First-principles data

MgZnO2 [Pna2_1, #33], 600 K by r²SCAN → lattice component of thermal conductivity (κ_l) 11 W m⁻¹ K⁻¹, lattice thermal conductivity without isotope scattering 11 W m⁻¹ K⁻¹, κ_L at 100 nm grain size 6.9 W m⁻¹ K⁻¹, lattice component of thermal diffusivity 3.4 mm²/s, volumetric heat capacity at constant volume 3.26 MJ/(m³ K), heat-capacity-weighted anharmonic linewidth (% of frequency) 2.1